We ran r2SCAN meta-GGA on Ca2 P7 Pd12 (P$\bar{3}$) and found that its Ca 3d PDOS at E$_{F}$ (states/eV/Ca atom) is 0.35, its Pd 4d PDOS at E$_{F}$ (states/eV/Pd atom) is 0.43 and its P 3p PDOS at E$_{F}$ (states/eV/P atom) is 0.60. We ran r2SCAN+rVV10 on Ba1 C1 Mn1 (P4/nmm) and found that its Ba 5d PDOS at E$_{F}$ (states/eV/Ba atom) is 0.35, its Mn 3d PDOS at E$_{F}$ (states/eV/Mn atom) is 0.44 and its C 2p PDOS at E$_{F}$ (states/eV/C atom) is 0.039. When Al4 Sc1 Sr1 (F$\bar{4}$3m) is calculated with r2SCAN meta-GGA, the Sr 4d PDOS at E$_{F}$ (states/eV/Sr atom) is 0.50, the Sc 3d PDOS at E$_{F}$ (states/eV/Sc atom) is 1.06 and the Al 3p PDOS at E$_{F}$ (states/eV/Al atom) is 0.30. We ran r2SCAN meta-GGA on Cu2 Pt7 (P$\bar{3}$1m) and found that its Pt 5d PDOS at E$_{F}$ (states/eV/Pt atom) is 0.97 and its Cu 3d PDOS at E$_{F}$ (states/eV/Cu atom) is 0.38. We ran r2SCAN meta-GGA on Ag6 Al1 In2 (C2/c) and found that its Ag 4d PDOS at E$_{F}$ (states/eV/Ag atom) is 0.051, its In 5s PDOS at E$_{F}$ (states/eV/In atom) is 0.16, its In 5p PDOS at E$_{F}$ (states/eV/In atom) is 0.40 and its Al 3p PDOS at E$_{F}$ (states/eV/Al atom) is 0.39. When Cs2MgZn3F12 (R-3m) is calculated with r2SCAN meta-GGA, the Zn 3d PDOS at E$_{F}$ (states/eV/Zn atom) is 0.49 and the F 2p PDOS at E$_{F}$ (states/eV/F atom) is 0.28. When Ag2 In1 Sn1 Te4 (I$\bar{4}$2m) is calculated with r2SCAN+rVV10, the Ag 4d PDOS at E$_{F}$ (states/eV/Ag atom) is 0.065, the In 5s PDOS at E$_{F}$ (states/eV/In atom) is 0.034, the In 5p PDOS at E$_{F}$ (states/eV/In atom) is 0.12, the Sn 5s PDOS at E$_{F}$ (states/eV/Sn atom) is 0.55, the Sn 5p PDOS at E$_{F}$ (states/eV/Sn atom) is 0.074 and the Te 5s PDOS at E$_{F}$ (states/eV/Te atom) is 0.022. When Al3 Ni4 Ti2 (P$\bar{3}$m1) is calculated with r2SCAN meta-GGA, the Ti 3d PDOS at E$_{F}$ (states/eV/Ti atom) is 1.11, the Ni 3d PDOS at E$_{F}$ (states/eV/Ni atom) is 0.57 and the Al 3p PDOS at E$_{F}$ (states/eV/Al atom) is 0.20. We ran r2SCAN meta-GGA on Ba2Pd3PtSb4 (P-4m2) and found that its Ba 5d PDOS at E$_{F}$ (states/eV/Ba atom) is 0.48, its Pd 4d PDOS at E$_{F}$ (states/eV/Pd atom) is 0.31, its Pt 5d PDOS at E$_{F}$ (states/eV/Pt atom) is 0.49, its Sb 5s PDOS at E$_{F}$ (states/eV/Sb atom) is 0.050 and its Sb 5p PDOS at E$_{F}$ (states/eV/Sb atom) is 0.55. When Cu1 In1 Pd14 (Amm2) is calculated with r2SCAN meta-GGA, the Pd 4d PDOS at E$_{F}$ (states/eV/Pd atom) is 1.13, the Cu 3d PDOS at E$_{F}$ (states/eV/Cu atom) is 0.15, the In 5s PDOS at E$_{F}$ (states/eV/In atom) is 0.098 and the In 5p PDOS at E$_{F}$ (states/eV/In atom) is 0.19. When BaPd3Ag2 (P6/mmm) is calculated with r2SCAN meta-GGA, the Ba 5d PDOS at E$_{F}$ (states/eV/Ba atom) is 0.15, the Pd 4d PDOS at E$_{F}$ (states/eV/Pd atom) is 0.35 and the Ag 4d PDOS at E$_{F}$ (states/eV/Ag atom) is 0.031. We ran r2SCAN meta-GGA on Ac2 Si3 Zn6 (P$\bar{6}$2m) and found that its Ac 6d PDOS at E$_{F}$ (states/eV/Ac atom) is 0.18, its Ac 5f PDOS at E$_{F}$ (states/eV/Ac atom) is 0.030, its Zn 3d PDOS at E$_{F}$ (states/eV/Zn atom) is 0.003 and its Si 3p PDOS at E$_{F}$ (states/eV/Si atom) is 0.049. When Ge1 Mo1 Ti1 (Pmmn) is calculated with r2SCAN meta-GGA, the Ti 3d PDOS at E$_{F}$ (states/eV/Ti atom) is 0.93, the Mo 4d PDOS at E$_{F}$ (states/eV/Mo atom) is 0.60, the Ge 4s PDOS at E$_{F}$ (states/eV/Ge atom) is 0.008 and the Ge 4p PDOS at E$_{F}$ (states/eV/Ge atom) is 0.11. When Ti5NbMn6 (Immm) is calculated with r2SCAN meta-GGA, the Ti 3d PDOS at E$_{F}$ (states/eV/Ti atom) is 0.53, the Nb 4d PDOS at E$_{F}$ (states/eV/Nb atom) is 0.25 and the Mn 3d PDOS at E$_{F}$ (states/eV/Mn atom) is 0.83. When La6 P2 Se3 Sn1 (C2/m) is calculated with r2SCAN+rVV10, the La 5d PDOS at E$_{F}$ (states/eV/La atom) is 0.50, the La 4f PDOS at E$_{F}$ (states/eV/La atom) is 0.081, the Sn 5s PDOS at E$_{F}$ (states/eV/Sn atom) is 0.002, the Sn 5p PDOS at E$_{F}$ (states/eV/Sn atom) is 0.28, the P 3p PDOS at E$_{F}$ (states/eV/P atom) is 0.054 and the Se 4p PDOS at E$_{F}$ (states/eV/Se atom) is 0.059. We ran r2SCAN meta-GGA on Ag9Zn2Al (P4/mmm) and found that its Ag 4d PDOS at E$_{F}$ (states/eV/Ag atom) is 0.046, its Zn 3d PDOS at E$_{F}$ (states/eV/Zn atom) is 0.004 and its Al 3p PDOS at E$_{F}$ (states/eV/Al atom) is 0.59. When Au2 Ba8 Pt3 (C2/m) is calculated with r2SCAN meta-GGA, the Ba 5d PDOS at E$_{F}$ (states/eV/Ba atom) is 0.55, the Pt 5d PDOS at E$_{F}$ (states/eV/Pt atom) is 0.035 and the Au 5d PDOS at E$_{F}$ (states/eV/Au atom) is 0.016. When Li3CaZn8 (P3m1) is calculated with r2SCAN meta-GGA, the Ca 3d PDOS at E$_{F}$ (states/eV/Ca atom) is 0.63 and the Zn 3d PDOS at E$_{F}$ (states/eV/Zn atom) is 0.006. We ran r2SCAN meta-GGA on Pd1 Sr3 Zn1 (P2$_{1}$/m) and found that its Sr 4d PDOS at E$_{F}$ (states/eV/Sr atom) is 0.88, its Pd 4d PDOS at E$_{F}$ (states/eV/Pd atom) is 0.11 and its Zn 3d PDOS at E$_{F}$ (states/eV/Zn atom) is 0.006. When Mn2 Si2 Zr1 (I4/mmm) is calculated with r2SCAN meta-GGA, the Zr 4d PDOS at E$_{F}$ (states/eV/Zr atom) is 0.50, the Mn 3d PDOS at E$_{F}$ (states/eV/Mn atom) is 0.60 and the Si 3p PDOS at E$_{F}$ (states/eV/Si atom) is 0.097. We ran r2SCAN meta-GGA on Mg1 Zr2 (Cmcm) and found that its Zr 4d PDOS at E$_{F}$ (states/eV/Zr atom) is 0.82. We ran r2SCAN meta-GGA on ZrNbO4 (P21/c) and found that its Zr 4d PDOS at E$_{F}$ (states/eV/Zr atom) is 0.051, its Nb 4d PDOS at E$_{F}$ (states/eV/Nb atom) is 0.83 and its O 2p PDOS at E$_{F}$ (states/eV/O atom) is 0.051. We ran r2SCAN meta-GGA on Ag2 In1 Rh1 Sc4 (R$\bar{3}$m) and found that its Sc 3d PDOS at E$_{F}$ (states/eV/Sc atom) is 0.84, its Rh 4d PDOS at E$_{F}$ (states/eV/Rh atom) is 0.18, its Ag 4d PDOS at E$_{F}$ (states/eV/Ag atom) is 0.074, its In 5s PDOS at E$_{F}$ (states/eV/In atom) is 0.014 and its In 5p PDOS at E$_{F}$ (states/eV/In atom) is 0.30. We ran r2SCAN meta-GGA on Au1 C1 Y2 (P6$_{3}$/mmc) and found that its Y 4d PDOS at E$_{F}$ (states/eV/Y atom) is 0.91, its Au 5d PDOS at E$_{F}$ (states/eV/Au atom) is 0.045 and its C 2p PDOS at E$_{F}$ (states/eV/C atom) is 0.16. When Ba1 Ca2 Pd1 (Cmcm) is calculated with r2SCAN meta-GGA, the Ba 5d PDOS at E$_{F}$ (states/eV/Ba atom) is 0.73, the Ca 3d PDOS at E$_{F}$ (states/eV/Ca atom) is 0.29 and the Pd 4d PDOS at E$_{F}$ (states/eV/Pd atom) is 0.055. We ran r2SCAN+rVV10 on Ru1 Se4 Ta1 (Pmn2$_{1}$) and found that its Ru 4d PDOS at E$_{F}$ (states/eV/Ru atom) is 0.24, its Ta 5d PDOS at E$_{F}$ (states/eV/Ta atom) is 0.18 and its Se 4p PDOS at E$_{F}$ (states/eV/Se atom) is 0.23. When Co3 Cu1 La4 (Pmm2) is calculated with r2SCAN meta-GGA, the La 5d PDOS at E$_{F}$ (states/eV/La atom) is 0.78, the La 4f PDOS at E$_{F}$ (states/eV/La atom) is 0.087, the Co 3d PDOS at E$_{F}$ (states/eV/Co atom) is 0.74 and the Cu 3d PDOS at E$_{F}$ (states/eV/Cu atom) is 0.15. When Al1 Nb5 W4 (P4/mmm) is calculated with r2SCAN meta-GGA, the Nb 4d PDOS at E$_{F}$ (states/eV/Nb atom) is 0.35, the W 5d PDOS at E$_{F}$ (states/eV/W atom) is 0.41 and the Al 3p PDOS at E$_{F}$ (states/eV/Al atom) is 0.14. We ran r2SCAN meta-GGA on La3NiGa3 (C2/m) and found that its La 5d PDOS at E$_{F}$ (states/eV/La atom) is 0.81, its La 4f PDOS at E$_{F}$ (states/eV/La atom) is 0.087, its Ni 3d PDOS at E$_{F}$ (states/eV/Ni atom) is 0.52, its Ga 4s PDOS at E$_{F}$ (states/eV/Ga atom) is 0.029 and its Ga 4p PDOS at E$_{F}$ (states/eV/Ga atom) is 0.58. We ran r2SCAN meta-GGA on Co4 P4 Ta5 (I4/m) and found that its Ta 5d PDOS at E$_{F}$ (states/eV/Ta atom) is 0.45, its Co 3d PDOS at E$_{F}$ (states/eV/Co atom) is 1.00 and its P 3p PDOS at E$_{F}$ (states/eV/P atom) is 0.077. When ZrNiCu (Cmcm) is calculated with r2SCAN meta-GGA, the Zr 4d PDOS at E$_{F}$ (states/eV/Zr atom) is 0.72, the Ni 3d PDOS at E$_{F}$ (states/eV/Ni atom) is 0.32 and the Cu 3d PDOS at E$_{F}$ (states/eV/Cu atom) is 0.13. We ran r2SCAN meta-GGA on In1 Ni3 Sn5 (P6/mmm) and found that its Ni 3d PDOS at E$_{F}$ (states/eV/Ni atom) is 0.66, its In 5s PDOS at E$_{F}$ (states/eV/In atom) is 0.11, its In 5p PDOS at E$_{F}$ (states/eV/In atom) is 0.39, its Sn 5s PDOS at E$_{F}$ (states/eV/Sn atom) is 0.12 and its Sn 5p PDOS at E$_{F}$ (states/eV/Sn atom) is 0.45.